DFT results

With r²SCAN, we obtain for LaRhCuGa2 (P4/nmm, tetragonal) a bare intraband plasma frequency ħω_p of 4.63 eV, a lowest of the three principal unscreened plasma energies of 3.24 eV, a lowest plasmon energy of 13.23 eV, a LSPR quality factor −ε′/ε″ (λ = 633 nm) of 0.52, an absorptance averaged over the solar spectrum in the opaque limit of 35 % and a fraction of daylight transmitted by a 10-nm-thick film of 31 %. Calculations on Zr5Si3Sb (P63/mcm, hexagonal) with r²SCAN yield a bare intraband plasma frequency ħω_p of 2.74 eV, a lowest of the three principal unscreened plasma energies of 2.15 eV, a lowest plasmon energy of 17.01 eV, an absorptance averaged over the solar spectrum in the opaque limit of 46 %, a fraction of daylight transmitted by a 10-nm-thick film of 26 % and a bandwidth of hyperbolic dispersion of 0.00 eV. Calculations on ZrCoIn5 (P4/mmm, tetragonal) with r²SCAN yield a bare intraband plasma frequency ħω_p of 4.40 eV, a lowest of the three principal unscreened plasma energies of 3.25 eV, a lowest plasmon energy of 12.84 eV, an absorptance averaged over the solar spectrum in the opaque limit of 44 %, a fraction of daylight transmitted by a 10-nm-thick film of 17 % and a bandwidth of hyperbolic dispersion of 0.00 eV. With r²SCAN, we obtain for Ru2InSn (Fm-3m, cubic) a bare intraband plasma frequency ħω_p of 5.80 eV, a lowest plasmon energy of 16.49 eV, an absorptance averaged over the solar spectrum in the opaque limit of 47 %, a fraction of daylight transmitted by a 10-nm-thick film of 26 % and an absorptive part ε_2 of the interband dielectric function averaged from 800 to 2500 nm of 6.3.